Calculations on Pnma NiGe(001) on Fm-3m HoS(100) with r²SCAN+rVV10 yield a work per unit area to separate the interface into two free surfaces of 1.70 J m⁻², a shortest film–substrate distance of 2.81 Å and a junction contact potential of 2.20 eV.

Calculations on ScHf3Si4 (Pm) with r²SCAN+rVV10 yield a shear modulus μ of 91 GPa and a Young's modulus E of 226 GPa.

With r²SCAN+rVV10, we obtain for monoclinic Ni2PtS6 (C2/m, #12) an in-plane conduction-band effective mass of 0.56 m0, an electron DOS effective mass of 1.3 m0, a Nc at room temperature of 3.6e+19 cm⁻³, an energy separation between the two lowest conduction bands of 0.24 eV, a mh* of 1.2 m0 and an intralayer hole effective mass of 1.6 m0.

Calculations on Sb at the Sn position (Sb_Sn) in trigonal BaGaSnH (P3m1, #156) (1 in 9) with HSE (remark: doubtful) yield a substitution energy of 0.18 eV.

Calculations on tetragonal YMn2SnSi (I4mm, #107) with r²SCAN yield a maximum local moment m_max of 3.45 μ_B, a magnetic polarization J of 0.00 T, a magnitude of the spin polarization at the Fermi level of 0.00 % and a min(E_non-FM) − EFM of -15 meV per magnetic atom.

With r²SCAN+rVV10, we obtain for rhombohedral GeSb2Te4 (R3m, #160) (at 300 K) a third-order anharmonic force in classically sampled thermal configurations as a percent of the harmonic force of 21, a 100 × τ_4ph⁻¹/τ_total⁻¹ for heat-carrying modes of 8 and a percent of lattice heat conduction due to interband phonon tunneling of 9.

With r²SCAN, we obtain for tetragonal CaZn2Ge2 (I4/mmm, #139) an ε″ (interband, 3 eV) of 21 and an ε″ (interband, 5 eV) of 7.6.

Calculations on Na2HTeSO5F3 (P21/c) with r²SCAN yield a sulfur 3p occupation number per atom of 1.2, an occupied S 3p band centre relative to the VBM of -5.79 eV, an oxygen 2p occupation number per atom of 4.9, an occupied O 2p band centre relative to the VBM of -2.81 eV, a fluorine 2p occupation number per atom of 5.6 and an occupied F 2p band centre relative to the VBM of -3.71 eV.

With r²SCAN+rVV10, we obtain for tetragonal Ca4PtBiO (I4mm, #107) a Ca 3d PDOS at EF (states/eV/Ca atom) of 0.32, a Pt 5d PDOS at EF (states/eV/Pt atom) of 0.075, a Bi 6s PDOS at EF (states/eV/Bi atom) of 0.022, a Bi 6p PDOS at EF (states/eV/Bi atom) of 0.14 and an O 2p PDOS at EF (states/eV/O atom) of 0.038.

Calculations on tetragonal CaZrSb (P4/nmm, #129) with GGA-PBEsol yield a near-Fermi-level density of states (DOS, window half-width ≈ 0.2 eV) of 0.358 states/eV per atom, a Voigt–Reuss–Hill shear modulus of 36.21 GPa, a VRH Young's modulus of 91.52 GPa, a second-order elastic constant C11 of 104.5 GPa, a second-order elastic constant C12 of 61.22 GPa and a second-order elastic constant C13 of 33.37 GPa.

Calculations on orthorhombic TaNiP (Pnma, #62) with r²SCAN yield a calculated E_gap of 0.00 eV.

Calculations on Nb3SBr4Cl3 (P3m1) with r²SCAN+SOC yield a spin splitting of the valence band of 4 meV and a CB spin splitting of 0.00 meV.

Calculations on monoclinic K3BiPu2S6 (C2/m, #12) with r²SCAN+rVV10 yield a formation energy relative to the convex hull of 0.0 meV/atom, a cohesive energy of 4.24 eV atom⁻¹, a theoretical density of 5.19 g/cm³ and a SOC-corrected formation energy of -1.594 eV atom⁻¹.

Calculations on YAu3 (P63/mmc) with r²SCAN yield an average Bader volume of Y of 14.1 Å^3 and an average Bader volume of Au of 22.1 Å^3.

With HSE, we obtain for monoclinic Si (P2_1/m, #11) a calculated smallest valence-to-conduction band separation at the same k-point of 0.80 eV and a calculated band gap with SOC of 0.80 eV. In experiments on Si (cubic, Fd-3m), the band gap is 1.12 eV (298 K). In experiments on Si (diamond, Fd-3m), the smallest direct gap is 3.4 eV (approximate).

Calculations on the (0 1 0) facet of orthorhombic Sr2PbO4 (Pbam, #55) (top layer Sr, then O, from the bulk band edges) with r²SCAN yield a surface ionization potential of 4.57 eV.

With r²SCAN+rVV10, we obtain for orthorhombic SrGa2Te2Se2 (Cccm, #66) a mh* (∥ c) of 0.34 m0, an effective hole mass parallel to a of 1.0 m0 and a m*h,b of 1.9 m0.

With r²SCAN, we obtain for rhombohedral Na3Ca3ReO8 (R-3m, #166) an average Bader volume of Na of 8.4 Å^3, an average Bader volume of Ca of 12.2 Å^3, an average Bader volume of Re of 8.6 Å^3 and an average Bader volume of O of 16.8 Å^3.

With r²SCAN, we obtain for monoclinic Bi2Ti4O11 (C2/c, #15) an average on-site IFC (Bi) of 190 N/m, an average on-site IFC (Ti) of 338 N/m and an average on-site IFC (O) of 195 N/m.

Calculations on α-N (Pa-3) (at 3 GPa) with rev-vdW-DF2 (remark: doubtful: the result may have an error that comes from the set-up or the analysis) yield a lowest optical phonon frequency at Γ (imaginary shown as negative) of -65.86 cm^-1.

With r²SCAN+rVV10, we obtain for Ca3Y2UAs6 (C2/m) a calculated E_gap of 0.73 eV.

Calculations on the (1 1 0) facet of orthorhombic LaPd2Cu (Pnma, #62) with r²SCAN yield a γ_surf of 1.19 J m⁻².

Calculations on KBi(C2O4)2·5H2O (Fdd2) with r²SCAN+rVV10 yield an unsigned quadrupole coupling constant (QCC) of Bi of 88.5 MHz and a highest zero-field quadrupole resonance frequency of the Bi nuclei of 14.5 MHz.

With r²SCAN, we obtain for monoclinic Sr2Ag7Al3 (P2/m, #10) a cell volume per atom of 20.9 Å^3/atom.